DFT results

Ti3W2Al11 (P4mm) was studied in EAM (force field), where its unit-cell volume (16 atoms) equals 271.1 Å³.
intermetallic CdAgPt$_{2}$In$_{2}$ (P-4m2) was studied in vdW-DF-cx, where its unit cell volume (6 atoms) equals 128.1 Å³ and its volume per atom equals 21.34 Å³.
Within revPBE, Si$_{3}$CSn$_{2}$ (Cm) is found to have a unit cell volume of 247.0 Å³ and a number of formula units Z of 2.
magnesium aluminum oxide spinel was studied in r2SCAN meta-GGA, where its unit cell volume equals 527.0 Å³, its number of formula units Z equals 8 and its volume per atom equals 9.410 Å³.
Tl$_{2}$Hg$_{3}$S$_{4}$ (thallium mercury sulfide) (C2/c) was studied in vdW-DF3-opt2, where its cell volume V equals 932.4 Å³ and its number of atoms in the cell equals 36.
Within DFT (PBEsol), Sc$_{5}$SeP$_{4}$ (R-3m) is found to have a unit cell volume (hexagonal axes) of 552.7 Å³ and a number of formula units Z of 3.
rock-salt BaS (Fm-3m) was studied in MACE-MPA-0 (a learned potential that was trained on PBE), at its own relaxed structure and not DFT's, where its volume of the conventional unit cell equals 269.8 Å³ and its number of atoms in the cell equals 8.
Within SevenNet-0 (machine-learned potential), HfZr$_{2}$Ti$_{3}$N$_{6}$ (hafnium zirconium titanium nitride) (P3m1) is found to have a cell volume of 130.4 Å³ and a number of formula units Z of 1.
Within r2SCAN meta-GGA, Sn$_{4}$As$_{3}$S (Cmmm) is found to have a cell volume (16 atoms) of 381.3 Å³.
SnW$_{2}$O$_{8}$ (tin tungsten oxide) (P2/c) was studied in HSE06 hybrid DFT, where its unit-cell volume (Z = 2) equals 271.0 Å³.
Sr$_{3}$Ca$_{2}$O$_{5}$ (strontium calcium oxide) (C2/m) was studied in r2SCAN meta-GGA, where its unit-cell volume equals 316.2 Å³ and its number of atoms in the cell equals 20.
Within vdW-DF-cx, Ba4C4BrCl (C2) is found to have a unit cell volume (20 atoms) of 516.9 Å³.
sodium metaphosphate (NaPO$_{3}$) (P2$_{1}$) was studied in r2SCAN+rVV10, where its conventional cell volume (Z = 2) equals 125.3 Å³.
intermetallic LaSc$_{5}$Al$_{4}$ (P4/mmm) was studied in PET-OMat-S (machine-learned potential), where its cell volume (10 atoms) equals 215.7 Å³.
CuPt-ordered In2AsSb (R3m) was studied in CHGNet 0.3.0 (machine-learned potential), where its volume of the unit cell (hexagonal axes) equals 392.4 Å³, its number of atoms in the cell equals 12 and its volume per atom equals 32.70 Å³.
Cd$_{2}$SeTe (P-4m2) was studied in r2SCAN meta-GGA, where its unit cell volume equals 128.0 Å³ and its number of formula units Z equals 1.
Within DFT (PBE), intermetallic BaPt$_{5}$ (P6/mmm) is found to have a volume of the conventional unit cell (6 atoms) of 118.4 Å³ and a volume per atom of 19.74 Å³.
Within vdW-DF3-opt2, 1T-TiTe2 (P-3m1) is found to have a cell volume (3 atoms) of 78.87 Å³ and a volume per atom of 26.29 Å³.
Within r2SCAN+rVV10, Cs$_{4}$SnGe$_{3}$Br$_{12}$ (Im-3m) is found to have a unit cell volume (40 atoms) of 1378 Å³.
intermetallic Ba$_{3}$Mg$_{20}$In$_{14}$ (Pm-3m) was studied in r2SCAN meta-GGA, where its unit-cell volume (Z = 1) equals 930.2 Å³.
Within MACE-MPA-0 (machine-learned potential), BaSrTiZrO$_{6}$ (Pmmm) is found to have a volume of the conventional unit cell of 138.6 Å³, a number of atoms in the cell of 10 and a volume per atom of 13.86 Å³.
YIr$_{2}$Ge$_{2}$ (yttrium iridium germanide) (P4/nmm) was studied in r2SCAN meta-GGA, where its unit cell volume (10 atoms) equals 177.3 Å³.
Within r2SCAN+SOC, CuAu$_{2}$AsTe$_{4}$ (I-42m) is found to have a volume of the conventional unit cell (Z = 2) of 467.6 Å³.
Within r2SCAN+rVV10, Ag(BF$_{4}$)F (P4/n) is found to have a unit cell volume (14 atoms) of 170.9 Å³.
iron(III) antimonate (FeSbO$_{4}$) (Cmmm) was studied in r2SCAN meta-GGA, where its unit cell volume equals 133.2 Å³, its number of atoms in the cell equals 12 and its volume per atom equals 11.10 Å³.
CaHfBr$_{6}$ (calcium hafnium bromide) (P-31m) was studied in r2SCAN+rVV10, where its unit cell volume equals 271.7 Å³ and its number of formula units Z equals 1.
MoSi2O7 (Cc) was studied in r2SCAN+U, where its unit cell volume equals 610.8 Å³ and its number of formula units Z equals 4.
Within AM05, rhodplumsite (Rh$_{3}$Pb$_{2}$S$_{2}$) is found to have a volume of the conventional unit cell (hexagonal axes, 21 atoms) of 394.8 Å³.
rock-salt NaCl (Fm-3m) was studied in MACE-MPA-0 (machine-learned potential), where its volume of the unit cell equals 186.5 Å³ and its number of atoms in the cell equals 8.
Within DFT (PBEsol), intermetallic Au$_{3}$Cu$_{2}$Sn (R32) is found to have a unit cell volume (hexagonal axes) of 320.2 Å³ and a number of atoms in the cell of 18.
germanium(IV) sulfide (GeS$_{2}$) (P4$_{2}$/nmc) was studied in rVV10, where its unit-cell volume (6 atoms) equals 135.3 Å³ and its volume per atom equals 22.55 Å³.
Within r2SCAN meta-GGA, intermetallic Ti$_{2}$MoPt (P4/mmm) is found to have a unit cell volume (Z = 1) of 62.34 Å³.